Simulation summary

Formula	Space group	Functional	Result
RuPtCuAl$_{3}$	Amm2, #38	BLYP	unit cell volume (Z = 2) 179.4 Å³
NaCl-type barium selenide	-	r2SCAN-L	volume of the unit cell (Z = 4) 290.3 Å³; volume per atom 36.29 Å³
ordered SrAg$_{3}$In$_{0.5}$Ga$_{0.5}$	C2/m, #12	r²SCAN	unit cell volume 494.0 Å³; number of atoms in the cell 20
Hf2Ge2SeS	P4mm	r²SCAN	unit-cell volume 108.7 Å³; number of formula units Z 1
MgHfF$_{6}$	Fm-3m, #225	r²SCAN	volume of the conventional unit cell 503.0 Å³; number of atoms in the cell 32
InSbP$_{2}$O$_{8}$	C2/m, #12	HSE	volume of the unit cell 368.4 Å³; number of atoms in the cell 24
HfReSi	P-62m, #189	r²SCAN	cell volume 140.8 Å³; number of atoms in the cell 9; volume per atom 15.65 Å³
BaSn(AsO$_{4}$)$_{2}$	C2/m, #12	r²SCAN	unit-cell volume (24 atoms) 365.0 Å³; volume per atom 15.21 Å³
K$_{2}$SeBr$_{6}$ (potassium hexabromoselenate)	Fm-3m, #225	GGA-PBEsol	unit cell volume 1109 Å³; number of formula units Z 4
Co4AgNi	P-6m2	MS-B86bl	unit cell volume 70.79 Å³; number of formula units Z 1
ordered AlP$_{0.375}$Sb$_{0.625}$	P3m1, #156	PET-OMAD-S (machine-learned potential)	unit cell volume (16 atoms) 409.4 Å³
SiC	P63/mmc	GGA-PBE	unit cell volume (4 atoms) 34.13 Å³
CoO (cobalt monoxide)	C222$_{1}$, #20	r2SCAN+U	cell volume V (24 atoms) 232.8 Å³
YSH	P6$_{3}$/mmc, #194	r²SCAN	cell volume (Z = 2) 91.01 Å³; volume per atom 15.17 Å³
InNbS$_{3}$	P2$_{1}$/m, #11	r2SCAN+D3(BJ)	volume of the conventional unit cell (10 atoms) 195.7 Å³; volume per atom 19.57 Å³
NaGaAs	C2/m	PET-OMAD-S (machine-learned potential)	unit cell volume (Z = 4) 275.6 Å³